Calculated properties

Task: estimate the TPSSh result for Ca$_{5}$Bi$_{2}$O$_{2}$ (P4/mmm, tetragonal).
Answer: unit cell volume 218.9 Å³ and number of formula units Z 1

Task: estimate the r2SCAN meta-GGA result for Ba$_{2}$Zn$_{7}$In (P$\bar{4}$m2, tetragonal).
Answer: unit cell volume 227.8 Å³ and number of atoms in the cell 10

Task: estimate the HSE06 hybrid DFT result for monazite-type LaAsO$_{4}$ (P2$_{1}$/c, monoclinic).
Answer: unit cell volume 333.8 Å³ and number of formula units Z 4

Q: What does r2SCAN meta-GGA give for PdAu$_{2}$Sn$_{2}$Sb$_{2}$ (C2/m, monoclinic)?
A: The unit cell volume is 325.9 Å³ and the number of atoms in the cell is 14.

Task: estimate the PET-OMat-S (machine-learned potential) result for MgSiN$_{2}$ (P$\bar{6}$m2, hexagonal).
Answer: unit cell volume 40.37 Å³, number of atoms in the cell 4 and volume per atom 10.09 Å³

Q: What does r2SCAN meta-GGA give for TaNbCo$_{5}$Ni (P4/mmm, tetragonal)?
A: The unit cell volume (8 atoms) is 93.77 Å³.

Q: What does MACE-MPA-0 (machine-learned potential) give for Mo2Ir (I4/mmm)?
A: The unit cell volume is 92.07 Å³, the number of atoms in the cell is 6 and the volume per atom is 15.34 Å³.

Q: What does r2SCAN meta-GGA give for Zr3Au2 (P4/mmm)?
A: The unit cell volume (Z = 2) is 204.6 Å³.

Task: estimate the r2SCAN meta-GGA result for Y$_{3}$Sc$_{2}$Ag$_{3}$ (Immm, orthorhombic).
Answer: unit cell volume (16 atoms) 386.2 Å³

Task: estimate the r2SCAN meta-GGA result for Y$_{4}$MnOS$_{6}$ (P6$_{3}$mc, hexagonal).
Answer: unit cell volume (Z = 2) 468.5 Å³ and volume per atom 19.52 Å³

Q: What does DFT (PBEsol) give for Y$_{2}$Cu$_{2}$Ge (Cmmm, orthorhombic)?
A: The unit cell volume is 190.3 Å³ and the number of atoms in the cell is 10.

Q: What does SG4 give for PdSn (P6$_{3}$/mmc, hexagonal)?
A: The unit cell volume is 78.78 Å³, the number of formula units Z is 2 and the volume per atom is 19.69 Å³.

Q: What does MACE-MPA-0 (machine-learned potential) give for Sr$_{2}$LuFeO$_{6}$ (Fm$\bar{3}$m, cubic) (remark: not the ground state)?
A: The unit cell volume is 530.4 Å³ and the number of formula units Z is 4.

Task: estimate the MACE-MPA-0 (machine-learned potential) result for FeRu$_{2}$Co$_{3}$Ni$_{6}$ (Cm, monoclinic).
Answer: unit cell volume (Z = 2) 278.8 Å³

Task: estimate the DFT (PBEsol) result for ThMoB$_{4}$ (Cmmm, orthorhombic).
Answer: unit cell volume (Z = 4) 266.9 Å³

Q: What does MS1 give for AlB2-type TiB2 (P6/mmm)?
A: The unit cell volume (3 atoms) is 25.64 Å³ and the volume per atom is 8.548 Å³.